According to r2SCAN, CoIr3 intermetallic (space group I4/mmm) has a volume of the conventional unit cell (Z = 2) of 108.5 Å³ and a volume per atom of 13.56 Å³.
According to PBE+D3(BJ), hafnium tin sulfide (HfSn2S6) (space group R-3) has a unit cell volume (hexagonal axes, 27 atoms) of 608.3 Å³ and a volume per atom of 22.53 Å³.
According to PBEsol, ScTi2Pb intermetallic (space group Cmcm) has a volume of the conventional unit cell (Z = 4) of 326.7 Å³.
According to r2SCAN, yttrium tungsten boride (YWB4) (space group Pbam) has a cell volume V (24 atoms) of 254.4 Å³.
According to r2SCAN, Sc2Zn2Sn intermetallic (space group C2/m) has a volume of the unit cell of 191.8 Å³ and a number of atoms in the cell of 10.
According to r2SCAN, Nd2Co2Ga intermetallic (space group Immm) has a cell volume V (Z = 2) of 203.1 Å³.
According to r2SCAN, Li2Ni2Ga3 intermetallic (space group Cmmm) has a conventional cell volume of 181.3 Å³ and a number of formula units Z of 2.
At the r2SCAN level, lanthanum oxide (La3O4) (space group P63/mmc) shows a conventional cell volume of 519.4 Å³ and a number of atoms in the cell of 28.
At the r2SCAN level, lead molybdenum oxide (PbMoO4) (space group P21/c) shows a cell volume of 365.8 Å³, a number of formula units Z of 4 and a volume per atom of 15.24 Å³.
According to PBEsol, Hf3Mg2 (space group R-3m) has a volume of the conventional unit cell (hexagonal axes) of 313.9 Å³, a number of atoms in the cell of 15 and a volume per atom of 20.93 Å³.
According to HSE06, tungsten molybdenum oxide (WMo2O6) (space group P42/mnm) has a unit cell volume of 207.2 Å³, a number of formula units Z of 2 and a volume per atom of 11.51 Å³.
According to r2SCAN, Y6Zn23 intermetallic (space group Fm-3m) has a volume of the conventional unit cell (116 atoms) of 1984 Å³.
According to PBEsol, copper sulfide (Cu3S2) (space group R-3m) has a unit cell volume (hexagonal axes) of 276.0 Å³ and a number of formula units Z of 3.
At the PBEsol level, antiperovskite Li3OBr (space group Pm-3m) shows a cell volume of 60.98 Å³, a number of formula units Z of 1 and a volume per atom of 12.20 Å³.
At the r²SCAN+U level, lutetium nickel oxide (LuNiO3) (space group P-1) shows a unit cell volume of 234.0 Å³ and a number of formula units Z of 4.
According to r²SCAN+U, gallium chromium tungsten oxide (GaCrWO6) (space group P-421m) has a unit cell volume of 186.7 Å³ and a number of formula units Z of 2.
According to r2SCAN, Li2UZr2S6 (space group C2/m) has a unit cell volume (22 atoms) of 455.4 Å³.
According to PBEsol, IrCo2AgAl4 intermetallic (space group R-3m) has a cell volume (hexagonal axes) of 311.3 Å³, a number of atoms in the cell of 24 and a volume per atom of 12.97 Å³.
At the r2SCAN level, Mn8B3C (space group P422) shows a unit-cell volume (12 atoms) of 101.6 Å³ and a volume per atom of 8.468 Å³.
According to PET-OMat-S (machine-learned potential), HfW3N2 (space group P4mm) has a cell volume V of 76.60 Å³ and a number of formula units Z of 1.
At the rev-vdW-DF2 level, Sr2CaI6 (space group C2/m) shows a unit cell volume (Z = 2) of 785.0 Å³.
According to r2SCAN, Cu2Bi2HfO4SeS (space group Cmcm) has a volume of the unit cell of 654.4 Å³, a number of formula units Z of 4 and a volume per atom of 14.87 Å³.
According to r2SCAN, ScHfPd4Ga2 intermetallic (space group P-6m2) has a unit-cell volume of 135.2 Å³, a number of atoms in the cell of 8 and a volume per atom of 16.90 Å³.
According to SCAN, calcium zinc phosphide (CaZn2P2) (space group P-3m1) has a volume of the unit cell of 94.10 Å³ and a number of formula units Z of 1.
At the PET-OMat-S (machine-learned potential) level, half-Heusler ZrPdSn shows a unit cell volume of 260.7 Å³ and a number of formula units Z of 4.
At the SevenNet-0 (machine-learned potential) level, Li2Ga2S3Se (space group C2) shows a unit-cell volume of 341.9 Å³ and a number of atoms in the cell of 16.
According to PBEsol, Ta4AuGa (space group I422) has a cell volume (Z = 2) of 206.8 Å³.
According to r2SCAN, delafossite AgAlO2 (space group R-3m) has a unit cell volume (hexagonal axes) of 132.0 Å³ and a number of atoms in the cell of 12.
According to r²SCAN+rVV10, nickel manganese thorium nitride (Ni2Mn2Th5N9) (space group Immm) has a unit cell volume (Z = 2) of 477.4 Å³.
At the r2SCAN level, SrTiGeO5 (space group Cc) shows a unit-cell volume (Z = 4) of 409.3 Å³ and a volume per atom of 12.79 Å³.
According to r2SCAN, Sc2AlHg intermetallic (space group Fm-3m) has a volume of the conventional unit cell of 329.5 Å³, a number of formula units Z of 4 and a volume per atom of 20.59 Å³.
According to r2SCAN, niobium oxide (Nb2O5) (space group Pmma) has a cell volume of 174.8 Å³ and a number of formula units Z of 2.